{"formula": "nickel iridium oxide NiIrO4", "sg": "Cmmm", "xc": "r2SCAN+DMFT at 600 K with no U on the anions, paramagnetic, from the conductivity under 0.5 eV", "ħω_p (DMFT, σ(ω) integrated from 0 to 0.5 eV) [eV]": 2.70}
{"formula": "barium nickel nitride BaNiN", "sg": "Pnma", "xc": "r2SCAN+DMFT at 600 K with no U on the anions, paramagnetic, from the conductivity under 0.5 eV", "ħω_p (DMFT, σ(ω) integrated from 0 to 0.5 eV) [eV]": 2.30}